Crystal  Space group  System  Theory  Sommerfeld constant [mJ/(mol K²)]
intermetallic TiTaRe₄  F4̄3m  -  PBEsol+DMFT  19.926
MgRuO₄ (magnesium ruthenium oxide)  Pnc2  biaxially strained by +1.6% in the (001) plane  PBEsol+DMFT  10.656